DFT results

Q: What does r2SCAN give for cubic LiIn$_{3}$Se$_{4}$ (space group Pm-3m)?
A: The total magnetic moment is 0.00 μB/formula unit.

Task: estimate the r2SCAN result for hexagonal Y$_{4}$NiCu$_{3}$Si$_{4}$ (space group P-6m2).
Answer: total magnetic moment 0.00 μB/formula unit

Task: estimate the r2SCAN result for rhombohedral DyHf$_{4}$Ru$_{5}$ (space group R-3m) (remark: 4f moments left out).
Answer: total magnetic moment 0.00 μB/formula unit

Task: estimate the r2SCAN result for Tl2Cu3PdF12 (space group C2).
Answer: total magnetic moment 0.00 μB/formula unit